Cs3K3As2 (P3m1) was studied in PBE, where its unit cell volume equals 355.8 Å³ and its number of atoms in the cell equals 8.
Within PBEsol, hexagonal CoCu (P-6m2) is found to have a unit cell volume (2 atoms) of 21.85 Å³.
Within LDA, InSnBr3 (Pnma) is found to have a unit cell volume of 602.3 Å³ and a number of atoms in the cell of 20.
Within r2SCAN+rVV10, cubic Cs3BiO3 (P213) is found to have a unit cell volume of 760.2 Å³, a number of formula units Z of 4 and a volume per atom of 27.15 Å³.